When monoclinic C$_{11}$H$_{14}$ClNO$_2$ (P2$_1$) is calculated with r2SCAN+rVV10, the volume of the unit cell is 532.4 Å³ and the number of formula units Z is 2.
We ran PBE+D3(BJ) on monoclinic silver copper germanide (Ag$_5$CuGe$_2$) (Pm) and found that its volume of the unit cell is 130.7 Å³, its number of atoms in the cell is 8 and its volume per atom is 16.34 Å³.
When Ba6Ir2Ag (P-31m) is calculated with r2SCAN, the volume of the unit cell is 405.4 Å³, the number of atoms in the cell is 9 and the volume per atom is 45.04 Å³.
When tetragonal intermetallic CrZnAl$_2$ (I$\bar{4}$m2) is calculated with optPBE-vdW, the volume of the unit cell (Z = 2) is 111.0 Å³.
We ran PET-OMat-S (machine-learned potential) on rhombohedral sodium cadmium tin chloride (Na$_2$CdSnCl$_6$) (R3) and found that its volume of the unit cell (hexagonal axes, Z = 3) is 818.6 Å³ and its volume per atom is 27.29 Å³.
We ran PBE+D3(BJ) on monoclinic Nb1 S5 Se3 W3 (Cm) and found that its volume of the unit cell is 442.7 Å³ and its number of atoms in the cell is 24.
We ran HSEsol on monoclinic Al2 C3 Mg1 Si1 (P2$_1$/c) and found that its volume of the unit cell is 318.4 Å³ and its number of atoms in the cell is 28.
We ran MACE-MPA-0 (machine-learned potential) on monoclinic O5 S1 Sr2 (C2/m) and found that its volume of the unit cell (Z = 4) is 517.3 Å³.
When rhombohedral Ba1 C2 O6 Rb2 (R$\bar{3}$m) is calculated with r2SCAN, the volume of the unit cell (hexagonal axes, Z = 3) is 568.9 Å³.
We ran r2SCAN+rVV10 on rhombohedral cesium vanadium chloride (CsVCl$_6$) (R$\bar{3}$m) and found that its volume of the unit cell (hexagonal axes, Z = 3) is 685.9 Å³ and its volume per atom is 28.58 Å³.
We ran PBE on hexagonal magnesium zinc oxide (MgZn$_2$O$_3$) (P6$_3$mc) and found that its volume of the unit cell (Z = 2) is 147.9 Å³ and its volume per atom is 12.32 Å³.
When hexagonal zirconium rhenium sulfide (ZrReS$_4$) (P$\bar{6}$m2) is calculated with PBE+D3(BJ), the volume of the unit cell is 116.3 Å³ and the number of formula units Z is 1.
We ran r2SCAN on rhombohedral lithium lead tin fluoride (Li$_2$PbSnF$_6$) (R3m) and found that its volume of the unit cell (hexagonal axes) is 384.0 Å³ and its number of formula units Z is 3.
When orthorhombic intermetallic AgNi$_2$Cu$_2$ (Fmm2) is calculated with MACE-MPA-0 (machine-learned potential), the volume of the unit cell (20 atoms) is 256.0 Å³.
When tetragonal intermetallic Sc$_2$Au$_3$ (I4/mmm) is calculated with r2SCAN, the volume of the unit cell (Z = 2) is 187.8 Å³.
We ran MACE-MPA-0 (machine-learned potential) on Ti4NbRu5 (P4/mmm) and found that its volume of the unit cell (10 atoms) is 148.5 Å³.
We ran r2SCAN on orthorhombic intermetallic Pd$_3$Ag$_4$ (Immm) and found that its volume of the unit cell (Z = 2) is 226.1 Å³.
When monoclinic potassium palladium aluminum bromide (KPdAlBr$_6$) (P2$_1$/m) is calculated with r2SCAN+rVV10, the volume of the unit cell (Z = 2) is 612.2 Å³.
We ran r2SCAN on orthorhombic B1 O4 V2 (Pnma) and found that its volume of the unit cell is 259.8 Å³ and its number of atoms in the cell is 28.
When cubic intermetallic Li$_2$RuAl (F$\bar{4}$3m) is calculated with PBE, the volume of the unit cell is 214.9 Å³ and the number of atoms in the cell is 16.
When monoclinic scandium gallium oxide (Sc$_2$GaO$_4$) (P2$_1$/c) is calculated with r2SCAN, the volume of the unit cell is 684.9 Å³ and the number of formula units Z is 8.
We ran SevenNet-l3i5 (machine-learned potential) on orthorhombic As1 O4 P1 (Cmcm) and found that its volume of the unit cell (Z = 4) is 339.1 Å³ and its volume per atom is 14.13 Å³.
We ran PBEsol on trigonal magnesium zinc oxide (MgZnO$_2$) (P3m1) and found that its volume of the unit cell (4 atoms) is 47.33 Å³.
We ran r2SCAN+rVV10 on monoclinic As1 Ba1 In1 Te1 (P2$_1$/c) and found that its volume of the unit cell (Z = 4) is 535.5 Å³.
We ran r2SCAN on rhombohedral Au3 K1 Na2 P1 Sb1 (R3m) and found that its volume of the unit cell (hexagonal axes) is 597.7 Å³ and its number of atoms in the cell is 24.
When cubic intermetallic TiCo$_4$Al (F$\bar{4}$3m) is calculated with PBEsol, the volume of the unit cell is 275.6 Å³ and the number of atoms in the cell is 24.
When orthorhombic Hf3 N1 P1 (Cmcm) is calculated with HISS, the volume of the unit cell is 305.0 Å³ and the number of atoms in the cell is 20.
When monoclinic magnesium cadmium telluride (MgCdTe$_2$) (Cm) is calculated with MACE-MPA-0+D3(BJ) (machine-learned potential), the volume of the unit cell is 545.2 Å³, the number of formula units Z is 4 and the volume per atom is 34.08 Å³.
We ran PBEsol on HfZrC2 (P4/mmm) and found that its volume of the unit cell is 49.88 Å³ and its number of formula units Z is 1.
We ran SevenNet-0 (machine-learned potential) on ScNi4Zn (F-43m) and found that its volume of the unit cell is 310.4 Å³ and its number of formula units Z is 4.
When orthorhombic intermetallic TiW$_3$ (Ama2) is calculated with PBEsol, the volume of the unit cell (16 atoms) is 251.6 Å³.
When CoRhZrTe6 (Cm) is calculated with r2SCAN+rVV10, the volume of the unit cell (18 atoms) is 471.4 Å³.